Al1 Bi4 In3 (P4̄3m, cubic) / HSE06 / total spin moment: 0.00 μB per formula unit
Mn2 W5 (C2/m, monoclinic) / LDA (remark: another spin order may be lower) / net magnetic moment: 2.09 μB per formula unit